Calculated properties

Q: What does DFT-r2SCAN give for K$_{6}$Si$_{2}$O$_{7}$ (space group No. 14)?
A: The phonon contribution to the entropy (T = 50 K) is 38 J/(mol K), the phonon contribution to the entropy (T = 100 K) is 125 J/(mol K), the phonon contribution to the entropy (T = 200 K) is 273 J/(mol K), the phonon contribution to the entropy (T = 298 K) is 382 J/(mol K), the phonon contribution to the entropy (T = 600 K) is 609 J/(mol K) and the phonon contribution to the entropy (T = 1000 K) is 790 J/(mol K).

Task: estimate the DFT-r2SCAN result for CuAg$_{2}$PO$_{4}$ (space group No. 1).
Answer: phonon contribution to the entropy (T = 50 K) 34.4 J/(mol K), phonon contribution to the entropy (T = 100 K) 84.8 J/(mol K), phonon contribution to the entropy (T = 200 K) 161.6 J/(mol K), phonon contribution to the entropy (T = 298 K) 217.6 J/(mol K), phonon contribution to the entropy (T = 600 K) 335.2 J/(mol K) and phonon contribution to the entropy (T = 1000 K) 430.4 J/(mol K)

In experiments on Ni (Fm-3m), the standard entropy is 29.98 J/(mol K) (A1 (fcc), 298 K).
Task: estimate the DFT-r2SCAN result for Ni (space group Fm-3m).
Answer: phonon contribution to the entropy (T = 50 K) 1.1 J/(mol K), phonon contribution to the entropy (T = 100 K) 6.4 J/(mol K), phonon contribution to the entropy (T = 200 K) 18.2 J/(mol K), phonon contribution to the entropy (T = 298 K) 26.9 J/(mol K), phonon contribution to the entropy (T = 600 K) 43.6 J/(mol K) and phonon contribution to the entropy (T = 1000 K) 56.1 J/(mol K)

Q: What does DFT-r2SCAN give for AgKO (space group No. 139)?
A: The phonon contribution to the entropy (T = 50 K) is 14.4 J/(mol K), the phonon contribution to the entropy (T = 100 K) is 38.7 J/(mol K), the phonon contribution to the entropy (T = 200 K) is 75.3 J/(mol K), the phonon contribution to the entropy (T = 298 K) is 100.5 J/(mol K), the phonon contribution to the entropy (T = 600 K) is 149.7 J/(mol K) and the phonon contribution to the entropy (T = 1000 K) is 187.2 J/(mol K).

Q: What does DFT-r2SCAN give for MgZr2N (space group R-3m)?
A: The phonon contribution to the entropy (T = 50 K) is 5.6 J/(mol K), the phonon contribution to the entropy (T = 100 K) is 26.0 J/(mol K), the phonon contribution to the entropy (T = 200 K) is 68.8 J/(mol K), the phonon contribution to the entropy (T = 298 K) is 101.2 J/(mol K), the phonon contribution to the entropy (T = 600 K) is 166.0 J/(mol K) and the phonon contribution to the entropy (T = 1000 K) is 215.6 J/(mol K).

Q: What does r2SCAN+rVV10 give for BeCdSn2As4 (space group I-4)?
A: The phonon contribution to the entropy (T = 50 K) is 39.2 J/(mol K), the phonon contribution to the entropy (T = 100 K) is 101.6 J/(mol K), the phonon contribution to the entropy (T = 200 K) is 202.4 J/(mol K), the phonon contribution to the entropy (T = 298 K) is 272.8 J/(mol K), the phonon contribution to the entropy (T = 600 K) is 405.6 J/(mol K) and the phonon contribution to the entropy (T = 1000 K) is 506.4 J/(mol K).

Task: estimate the DFT-r2SCAN result for double perovskite YBa$_{2}$SbO$_{6}$ (space group No. 225).
Answer: phonon contribution to the entropy (T = 50 K) 22 J/(mol K), phonon contribution to the entropy (T = 100 K) 76 J/(mol K), phonon contribution to the entropy (T = 200 K) 173 J/(mol K), phonon contribution to the entropy (T = 298 K) 249 J/(mol K), phonon contribution to the entropy (T = 600 K) 404 J/(mol K) and phonon contribution to the entropy (T = 1000 K) 527 J/(mol K)

Task: estimate the r2SCAN+U result for FeBa$_{2}$O$_{4}$ (space group No. 14).
Answer: phonon contribution to the entropy (T = 50 K) 23.1 J/(mol K), phonon contribution to the entropy (T = 100 K) 67.9 J/(mol K), phonon contribution to the entropy (T = 200 K) 142.8 J/(mol K), phonon contribution to the entropy (T = 298 K) 197.4 J/(mol K), phonon contribution to the entropy (T = 600 K) 307.3 J/(mol K) and phonon contribution to the entropy (T = 1000 K) 394.1 J/(mol K)

Q: What does r2SCAN+U give for Co$_{4}$SrO$_{8}$ (space group No. 12)?
A: The phonon contribution to the entropy (T = 50 K) is 12 J/(mol K), the phonon contribution to the entropy (T = 100 K) is 40 J/(mol K), the phonon contribution to the entropy (T = 200 K) is 114 J/(mol K), the phonon contribution to the entropy (T = 298 K) is 191 J/(mol K), the phonon contribution to the entropy (T = 600 K) is 376 J/(mol K) and the phonon contribution to the entropy (T = 1000 K) is 532 J/(mol K).

Q: What does r2SCAN+rVV10 give for ZnBa$_{2}$Sb$_{2}$ (space group No. 36)?
A: The phonon contribution to the entropy (T = 50 K) is 44.5 J/(mol K), the phonon contribution to the entropy (T = 100 K) is 107.5 J/(mol K), the phonon contribution to the entropy (T = 200 K) is 186.5 J/(mol K), the phonon contribution to the entropy (T = 298 K) is 235.0 J/(mol K), the phonon contribution to the entropy (T = 600 K) is 321.0 J/(mol K) and the phonon contribution to the entropy (T = 1000 K) is 385.0 J/(mol K).

Task: estimate the r2SCAN+rVV10 result for SrBaS$_{2}$ (space group No. 129).
Answer: phonon contribution to the entropy (T = 50 K) 17.2 J/(mol K), phonon contribution to the entropy (T = 100 K) 53.6 J/(mol K), phonon contribution to the entropy (T = 200 K) 110.0 J/(mol K), phonon contribution to the entropy (T = 298 K) 146.8 J/(mol K), phonon contribution to the entropy (T = 600 K) 215.2 J/(mol K) and phonon contribution to the entropy (T = 1000 K) 265.6 J/(mol K)

Task: estimate the r2SCAN+U result for FeRb$_{2}$F$_{5}$ (space group No. 62).
Answer: phonon contribution to the entropy (T = 50 K) 31.2 J/(mol K), phonon contribution to the entropy (T = 100 K) 89.6 J/(mol K), phonon contribution to the entropy (T = 200 K) 183.2 J/(mol K), phonon contribution to the entropy (T = 298 K) 250.4 J/(mol K), phonon contribution to the entropy (T = 600 K) 380.8 J/(mol K) and phonon contribution to the entropy (T = 1000 K) 480.8 J/(mol K)

Task: estimate the DFT-r2SCAN result for Li2CdSiO4 (space group Pmn21).
Answer: phonon contribution to the entropy (T = 50 K) 9.6 J/(mol K), phonon contribution to the entropy (T = 100 K) 32.0 J/(mol K), phonon contribution to the entropy (T = 200 K) 83.2 J/(mol K), phonon contribution to the entropy (T = 298 K) 131.2 J/(mol K), phonon contribution to the entropy (T = 600 K) 244.0 J/(mol K) and phonon contribution to the entropy (T = 1000 K) 338.4 J/(mol K)

Task: estimate the DFT-r2SCAN result for Fe$_{3}$Mn$_{3}$Si$_{2}$ (space group No. 160).
Answer: phonon contribution to the entropy (T = 50 K) 10.4 J/(mol K), phonon contribution to the entropy (T = 100 K) 48.0 J/(mol K), phonon contribution to the entropy (T = 200 K) 135.2 J/(mol K), phonon contribution to the entropy (T = 298 K) 202.4 J/(mol K), phonon contribution to the entropy (T = 600 K) 333.6 J/(mol K) and phonon contribution to the entropy (T = 1000 K) 433.6 J/(mol K)

Task: estimate the r2SCAN+rVV10 result for Tl$_{3}$BSe$_{3}$ (space group No. 11).
Answer: phonon contribution to the entropy (T = 50 K) 100.8 J/(mol K), phonon contribution to the entropy (T = 100 K) 184.8 J/(mol K), phonon contribution to the entropy (T = 200 K) 283.5 J/(mol K), phonon contribution to the entropy (T = 298 K) 345.8 J/(mol K), phonon contribution to the entropy (T = 600 K) 462.0 J/(mol K) and phonon contribution to the entropy (T = 1000 K) 549.5 J/(mol K)

Q: What does DFT-r2SCAN give for Cu$_{4}$Sc$_{3}$Si$_{4}$ (space group No. 71)?
A: The phonon contribution to the entropy (T = 50 K) is 16 J/(mol K), the phonon contribution to the entropy (T = 100 K) is 74 J/(mol K), the phonon contribution to the entropy (T = 200 K) is 196 J/(mol K), the phonon contribution to the entropy (T = 298 K) is 288 J/(mol K), the phonon contribution to the entropy (T = 600 K) is 469 J/(mol K) and the phonon contribution to the entropy (T = 1000 K) is 606 J/(mol K).